DFT results

[PBEsol] Sr₂SnBi₂ (space group Immm), wavelength: 1550, thickness: 10: CIELAB b* = 0.0, metric chroma (C*) = 1, solar absorptivity of a planar surface = 47 %, visible light transmittance of a film 10 nm thick = 27 %, energy width of the hyperbolic regime = 0.57 eV, polarised reflectance contrast ΔR at 1550 nm = 51 points